First-principles data

Pb$_3$Sb$_4$O$_9$ (R3, #146) by DFT-HSE06 => volume of the conventional unit cell (hexagonal axes) 1056 Å³, number of atoms in the cell 48
Zn$_2$Si (P$\bar{3}$m1, #164) by MACE-MPA-0 (machine-learned potential) (remark: doubtful: it relaxed to a cell whose proportions differ from the given one's by over 8%) => cell volume 45.30 Å³, number of atoms in the cell 3, volume per atom 15.10 Å³